ScZnSb<sub>2</sub> (space group Cm, monoclinic) was studied in DFT-r2SCAN, where its second-order elastic constant C<sub>11</sub> equals 102 GPa, its second-order elastic constant C<sub>12</sub> equals 40.8 GPa, its second-order elastic constant C<sub>13</sub> equals 53.3 GPa, its second-order elastic constant C<sub>22</sub> equals 102 GPa, its second-order elastic constant C<sub>23</sub> equals 49.5 GPa and its second-order elastic constant C<sub>33</sub> equals 106 GPa.

Within DFT-r2SCAN, the Mo 3d core level of 3R-MoS2 (space group R3m) (reference: molybdenum, in space group 229) is found to have a core-level binding energy referenced to the VBM of 228.69 eV, a shift in binding energy of 0.79 eV, an initial-state contribution to the core-level shift of 0.56 eV and a screening contribution to the core-level shift of 0.23 eV.

Within DFT-HSE06, BaAuCrTe<sub>3</sub> (space group P2<sub>1</sub>/m, monoclinic) is found to have a calculated bandgap energy of 0.38 eV.

Within DFT-r2SCAN, Y<sub>3</sub>BiS<sub>2</sub> (space group P-3m1, trigonal) is found to have a nearest-neighbour Y–S distance of 2.80 Å and a nearest-neighbour Y–Bi distance of 3.09 Å.

Within DFT-r2SCAN, Co<sub>2</sub>Ni<sub>3</sub>Cu (space group P4/mmm, tetragonal) is found to have a free-carrier plasma energy without interband screening of 6.80 eV, a lowest principal unscreened plasma frequency of 6.51 eV, a ħω of the lowest plasmon of 11.59 eV, a −ε<sub>1</sub>/ε<sub>2</sub> at 633 nm of 0.61, a solar absorptance of an opaque sample of 28 % and a T<sub>lum</sub> (film thickness 10 nm) of 21 %.

K<sub>3</sub>Mn<sub>5</sub>Al<sub>2</sub>O<sub>14</sub> (space group Cm, monoclinic) was studied in r2SCAN+rVV10, where its magnetic moment equals 0.00 μB/atom.

CuTe<sub>2</sub>I (space group P2<sub>1</sub>/c, monoclinic) was studied in r2SCAN+rVV10, where its E above hull equals 0.0 meV per atom, its cohesive energy per atom equals 2.79 eV atom⁻¹, its density equals 5.90 g/cc and its energy of formation including the spin-orbit interaction equals -0.134 eV atom⁻¹.

Within DFT-HSE06, Ca6SnO8 (space group Fm-3m) is found to have a calculated lowest direct bandgap of 4.94 eV, a density of 3.75 g/cc and an energy relative to competing phases of 3 meV per atom.

Within DFT-r2SCAN, Al3Pu(BO3)4 (space group C2) is found to have an effective mass of electrons of 36.00 m0.

Zr2InN (space group R-3m) was studied in DFT-PBEsol, where its intrinsic resistivity at 300 K equals 27.6 μΩ-cm.

Within r2SCAN with spin–orbit coupling, electrons in baddeleyite-type TiO2 (space group P21/c) is found to have a 600 K Seebeck coefficient when doped to 1e+18 carriers per cubic centimeter of -835 μV K⁻¹, a 600 K Seebeck coefficient when doped to 1e+19 carriers per cubic centimeter of -636 μV K⁻¹, a 600 K Seebeck coefficient when doped to 1e+20 carriers per cubic centimeter of -438 μV K⁻¹ and a 600 K Seebeck coefficient when doped to 1e+21 carriers per cubic centimeter of -242 μV K⁻¹.

Within PBEsol+DMFT, In<sub>2</sub>MnZnF<sub>6</sub> (space group Fm-3m, cubic) (-2% biaxial strain parallel to (110)) is found to have a largest long-lived d-shell local moment in the paramagnetic state of 4.909 μ_B and a maximum instantaneous local moment of a d shell of 4.918 μ_B.

Ti<sub>5</sub>Ga<sub>2</sub>Ge (space group I4/mcm, tetragonal) was studied in DFT-r2SCAN, where its plasma frequency equals 2.45 eV, its v<sub>F</sub>,rms equals 2.49 ×10⁵ m/s, its figure of merit ρ<sub>0λ</sub> equals 22.0 ×10⁻¹⁶ Ω m², its minimum unscreened plasma frequency equals 2.21 eV, its max. plasma freq. equals 2.56 eV and its ρλ product along the best axis equals 20.0 ×10⁻¹⁶ Ω m².

KRbSb₂S₄ (space group C2) was studied in r2SCAN+rVV10, where its m<sub>e</sub>* at 5° from a equals 0.45 m0, its electron effective mass along [010] equals 0.47 m0 and its effective electron mass at 5° to the ab-plane normal equals 4.1 m0.

Within r2SCAN with spin–orbit coupling, electron carriers in LiBa<sub>4</sub>CuO<sub>4</sub>(CO<sub>3</sub>)<sub>2</sub> (space group I-42m, tetragonal) is found to have a 600 K Seebeck coefficient when doped to 1e+18 carriers per cubic centimeter of -686 μV K⁻¹, a 600 K Seebeck coefficient when doped to 1e+19 carriers per cubic centimeter of -487 μV K⁻¹, a 600 K Seebeck coefficient when doped to 1e+20 carriers per cubic centimeter of -289 μV K⁻¹ and a 600 K Seebeck coefficient when doped to 1e+21 carriers per cubic centimeter of -96 μV K⁻¹.

Within DFT-HSE06, CuBe<sub>2</sub>GaSe<sub>4</sub> (space group I-4, tetragonal) is found to have a calculated lowest direct bandgap of 2.49 eV.